First-principles data

compound  space group  theory  ER of the wire-grid polarizer (WGP) at 193 nm [dB]  pass-axis transmittance of the wire grid at 193 nm [%]
wolframite-type NiMoO4  P2/c  Meep, on r2SCAN+U with the gap of HSE06  25.2  28